Calculated properties

Q: What does DFT (r2SCAN) give for Fe₅K₃O₁₀ (space group Cm)?
A: The formation energy is -1.63 eV per atom.

Task: estimate the VASP (PBEsol with hybrid band edges) result for cubic GaN:Mg containing 17% cubic AlN (dopant concentration 10^16.5 cm⁻³, growth temperature 950 °C, anion share 1, hydrogen pressure during growth 10^0 bar, annealing temperature 800 °C) (remark: hydrogen from H2 or its compound with the anion, whichever gives it the lower chemical potential).
Answer: acceptor level 0.181 eV

Task: estimate the DFT-LDA result for a 2D sheet of SnPbO₂ (space group P4mm) (2-layer stack).
Answer: cleavage energy 0.60 J/m²

Q: What does r²SCAN+rVV10 give for Rb4BaSrAg2 (space group R3m)?
A: The volume is 62.1 Å³ per atom.

Q: What does r²SCAN+rVV10 give for Cs2BiSe6 (space group R-3)?
A: The share of sunlight that a flat surface absorbs is 73 %, the plasmonic quality −ε1/ε2 at 633 nm is 0.00, the reflectance at 633 nm is 22 %, the transmittance of daylight through a film 200 nm thick is 3 % and the contrast of the reflectance between polarisations at 633 nm is 1 points.

Q: What does r²SCAN+rVV10 give for Ga₂SrSe₄ (space group Cccm)?
A: The volume is 26.6 Å³ per atom.

Task: estimate the DFT (r2SCAN) result for YSi2 (space group P6/mmm).
Answer: density 4.20 g/cm³, energy above competing phases 94 meV/atom, cohesive energy 5.03 eV/atom and states at Fermi level 0.61 per eV per atom
When it is measured, the density is 4.265 g/cm³ (hexagonal, X-ray).

Q: What does DFT (PBEsol) give for Al₃N₂P (space group Imm2)?
A: The lowest optical phonon at the zone centre (negative if imaginary) is 179.7 cm⁻¹.

Q: What does DFT (r2SCAN) give for KSeO₂F (space group P2₁/m)?
A: The formation energy is -1.65 eV per atom.

Task: estimate the PET-OMat-S+D3(BJ) (machine-learned potential) result for a sheet of Bi2InSbTe6 (space group Cm) (2 layers).
Answer: cleavage energy 0.41 J/m²

Task: estimate the DFT (r2SCAN) result for Be₂Cu₃Li (space group P4/mmm).
Answer: volume 10.6 Å³ per atom

Task: estimate the DFT (r2SCAN) result for InBiRb₂F₆ (space group C2/m).
Answer: density 4.57 g/cm³ and cohesive energy 3.78 eV/atom